Calculated properties

We ran r2SCAN+U on La$_{2}$MnSbO$_{7}$ [Imma, no. 74] and found that its magnetic moment is 0.36 μB per atom.
When P4/mbm Hf3Si2(100) on R-3m Ba2NF(10-14) is calculated with r2SCAN+rVV10, the shortest distance across is 1.99 Å and the interface dipole is 2.30 eV.
We ran RPA+ on HSE06's orbitals on cobalt interstitial migration in YAG (garnet, +3 charge state, unpaired electrons: 4) (remark: this method missed its lab check) and found that its migration barrier (in all three dimensions) is 1.06 eV.
When FePt9Zn2 [P4/mmm] is calculated with DFT (r2SCAN), the bulk modulus is 240 GPa.
When Ba$_{7}$Au$_{4}$Zn [Cm, no. 8] is calculated with DFT (r2SCAN), the states at the Fermi level is 0.68 per eV per atom.
We ran DFT (r2SCAN) on Sc$_{2}$Au$_{2}$Zn [P4/mbm, no. 127] and found that its resistivity times mean free path along worst axis is 16.8 ×10⁻¹⁶ Ω m².
When Mg3SSe2 [Immm] (-1% biaxial strain in the (001) plane) is calculated with DFT (PBEsol), the volume is 19.0 Å³ per atom.
We ran r2SCAN+U+rVV10 on RbTl2MnCl6 [P21/c] and found that its Curie temperature is 11 K, its mean field temperature is 16 K, its Curie Weiss temperature is 16 K, its magnon bandwidth is 3.2 meV, its spin wave stiffness is 14 meV Å² and its exchange stiffness is 0.08 pJ/m.
When Ho$_{Rb}$ in ordered Cs$_{0.4}$Rb$_{0.6}$Br [C2/m, no. 12] (site 2a at 0 0 0, in the growth that favours it most) is calculated with r2SCAN+rVV10 with HSE06 band edges (remark: further charges may be stable), the formation energy with Fermi level at valence band top (charge +2) is -6.96 eV.
We ran hybrid DFT (HSE06) on the (110) surface of BiIn2S4 [P4/nnc] (ending in half a plane of Bi over S, from the bulk band edges) and found that its surface electron affinity is 3.05 eV.
When Ba$_{3}$Mg$_{3}$Sb$_{2}$AsH$_{3}$ [R3, no. 146] is calculated with DFT (r2SCAN), the formation energy is -0.94 eV per atom.
We ran r2SCAN shifted to the HSE06 gap on LuBi$_{2}$O$_{4}$Cl [P4/mmm, no. 123] and found that its refractive index at 589 nm (across c) is 2.33 and its refractive index at 589 nm (along c) is 2.27.
When Ba$_{4}$In$_{2}$Se$_{2}$S$_{5}$ [P4/mbm, no. 127] is calculated with r2SCAN+rVV10, the isochoric specific heat at 298 K is 0.280 J/(g K).
When YTi3 [P63/mmc] is calculated with DFT (r2SCAN), the magnetic moment is 0.00 μB per atom.
When Sr2NF [R-3m] (at 300 K) is calculated with DFT (r2SCAN), the lattice thermal conductivity (a) is 3.1 W/(m K), the lattice thermal conductivity (b) is 3.1 W/(m K) and the lattice thermal conductivity (c) is 1.2 W/(m K).
We ran DFT (PBEsol) on ordered Ga$_{0.5}$Al$_{0.5}$O [R$\bar{3}$m, no. 166] (+2.4% uniaxial strain along [1-100], other dimensions held) and found that its lowest optical phonon at the zone centre (negative if imaginary) is 103.7 cm⁻¹.
We ran r2SCAN+rVV10 shifted to the HSE06 gap on C11H11NO4S [P-1] and found that its refractive index at 589 nm (nearly perpendicular to the bc plane) is 1.58, its refractive index at 589 nm (at 37° from b) is 1.87 and its refractive index at 589 nm (at 19° from c) is 2.16.
We ran r2SCAN with spin–orbit coupling on electrons in YZnF$_{5}$ [C2/c, no. 15] and found that its Seebeck coefficient at 900 K (doping 1e+18 per cm³) is -568 μV/K, its Seebeck coefficient at 900 K (doping 1e+19 per cm³) is -370 μV/K and its Seebeck coefficient at 900 K (doping 1e+20 per cm³) is -183 μV/K.
We ran r2SCAN with HSE06 band edges on S$_{N}$ in beta-silicon nitride [P6$_{3}$/m, no. 176] (site 2c at 1/3 2/3 0.25, in the growth that favours it most) and found that its formation energy with Fermi level in mid gap is 3.10 eV.
We ran DFT (r2SCAN) on MgNi$_{2}$In$_{2}$ [P2$_{1}$/m, no. 11] and found that its formation energy is -0.16 eV per atom.
We ran r2SCAN+rVV10 on C$_{12}$H$_{18}$BBrN$_{3}$P [P$\bar{1}$, no. 2] and found that its mean Bader charge (C) is -0.06 e, its mean Bader charge (H) is -0.05 e, its mean Bader charge (B) is 1.72 e, its mean Bader charge (P) is 1.69 e, its mean Bader charge (N) is -0.54 e and its mean Bader charge (Br) is -0.09 e.
When manganese orthosilicate olivine is calculated with r2SCAN+U, the electron effective mass is 0.44 electron masses.
We ran DFT (r2SCAN) on RbKCu$_{4}$Cl$_{4}$I$_{2}$ [Pm, no. 6] (+3% biaxial strain in the (100) plane) and found that its electron effective mass is 0.40 electron masses.
When InGe$_{2}$Se [P3m1, no. 156] is calculated with HSE06+D3, the formation energy is -0.29 eV per atom.
We ran DFT (r2SCAN) on SrLaAu$_{2}$ [P4/mmm, no. 123] and found that its interband ε2 (0.5 eV) is 36, its interband ε2 (0.75 eV) is 42, its interband ε2 (1 eV) is 27, its interband ε2 (1.25 eV) is 17, its interband ε2 (1.5 eV) is 11 and its interband ε2 (2 eV) is 10.
We ran PET-OMat-S+D3(BJ) (machine-learned potential) on Ga$_{6}$AlAs$_{6}$Sb [R3m, no. 160] and found that its shear modulus (Hill average) is 37.50 GPa, its Young's modulus (Hill average) is 93.86 GPa, its elastic constant C11 is 119.1 GPa, its elastic constant C12 is 37.53 GPa, its elastic constant C13 is 31.21 GPa and its elastic constant C33 is 128.8 GPa.
When chalcopyrite NaPN$_{2}$ (at 300 K) is calculated with DFT (r2SCAN), the cubic forces at classical thermal displacements percent of harmonic is 12, the four phonon percent of heat carrying phonons scattering is 9 and the tunnelling percent of conductivity is 2.
We ran r2SCAN with HSE06 band edges on v$_{V}$ in LiVO$_{2}$(TeO$_{3}$) [P2$_{1}$2$_{1}$2$_{1}$, no. 19] (in the growth that favours it most) and found that its formation energy with Fermi level in mid gap is 4.78 eV.
When CaY$_{3}$Pt$_{4}$ [I4/mmm, no. 139] is calculated with DFT (r2SCAN), the plasma frequency is 6.25 eV, the rms Fermi velocity is 8.28 ×10⁵ m/s, the resistivity times mean free path is 10.8 ×10⁻¹⁶ Ω m², the lowest plasma frequency is 6.18 eV, the highest plasma frequency is 6.29 eV and the resistivity times mean free path along best axis is 10.6 ×10⁻¹⁶ Ω m².
When cubic cesium cadmium chloride [Pm$\bar{3}$m, no. 221] is calculated with r2SCAN+rVV10, the bulk modulus is 38 GPa.
We ran DFT (r2SCAN) on Na$_{3}$Mn$_{2}$InSe$_{6}$ [C2/m, no. 12] and found that its calculated band gap is 0.00 eV.
When K$_{2}$TcBrCl$_{5}$ [I4mm, no. 107] is calculated with r2SCAN+rVV10, the distance to the next valence band of its spin is 0.12 eV.